DFT results

Within r2SCAN+rVV10, InSiSe$_3$ (C2/m, no. 12) is found to have a B/G of 2.52, a v$_l$ of 2.83 km/s, a transverse wave speed c$_T$ of 1.44 km/s, an average elastic wave velocity v$_m$ of 1.62 km/s, a Debye temperature θ$_D$ of 164 K and a minimum phonon thermal conductivity of 0.37 W/(m·K).
Within r2SCAN+U, Mn$_2$Fe$_3$V(PO$_4$)$_6$ (R3, no. 146) is found to have a B/G of 2.38, a v$_l$ of 7.92 km/s, a transverse wave speed c$_T$ of 4.11 km/s, an average elastic wave velocity v$_m$ of 4.60 km/s, a Debye temperature θ$_D$ of 594 K and a minimum phonon thermal conductivity of 1.7 W/(m·K).
C$_{14}$H$_{10}$N$_2$O$_4$PtS$_4$ (P$\bar{1}$, no. 2) was studied in r2SCAN+rVV10, where its B/G equals 2.33, its v$_l$ equals 3.88 km/s, its transverse wave speed c$_T$ equals 2.03 km/s, its average elastic wave velocity v$_m$ equals 2.27 km/s, its Debye temperature θ$_D$ equals 301 K and its minimum phonon thermal conductivity equals 0.88 W/(m·K).
Within r2SCAN+rVV10, Nb(PF$_6$)F$_4$ (P$\bar{1}$, no. 2) is found to have a B/G of 2.20, a v$_l$ of 2.70 km/s, a transverse wave speed c$_T$ of 1.44 km/s, an average elastic wave velocity v$_m$ of 1.60 km/s, a Debye temperature θ$_D$ of 203 K and a minimum phonon thermal conductivity of 0.56 W/(m·K).
Within r²SCAN, Mo$_2$NiPt (Pmmn, no. 59) (remark: metallic, and in good metals electrons carry most of the heat) is found to have a B/G of 2.61, a v$_l$ of 5.64 km/s, a transverse wave speed c$_T$ of 2.84 km/s, an average elastic wave velocity v$_m$ of 3.18 km/s, a Debye temperature θ$_D$ of 392 K and a minimum phonon thermal conductivity of 1.1 W/(m·K).
Within r²SCAN, HfNiRhIn (F$\bar{4}$3m, no. 216) (remark: metallic, and in good metals electrons carry most of the heat) is found to have a B/G of 3.09, a v$_l$ of 4.59 km/s, a transverse wave speed c$_T$ of 2.18 km/s, an average elastic wave velocity v$_m$ of 2.45 km/s, a Debye temperature θ$_D$ of 290 K and a minimum phonon thermal conductivity of 0.78 W/(m·K).
Within r²SCAN, LaYTeO$_6$ (P$\bar{3}$1c, no. 163) is found to have a B/G of 2.32, a v$_l$ of 5.93 km/s, a transverse wave speed c$_T$ of 3.10 km/s, an average elastic wave velocity v$_m$ of 3.47 km/s, a Debye temperature θ$_D$ of 420 K and a minimum phonon thermal conductivity of 1.1 W/(m·K).
Within r²SCAN, Y$_4$MgAu$_5$ (P4/mmm, no. 123) (remark: metallic, and in good metals electrons carry most of the heat) is found to have a B/G of 2.76, a v$_l$ of 3.63 km/s, a transverse wave speed c$_T$ of 1.80 km/s, an average elastic wave velocity v$_m$ of 2.02 km/s, a Debye temperature θ$_D$ of 214 K and a minimum phonon thermal conductivity of 0.51 W/(m·K).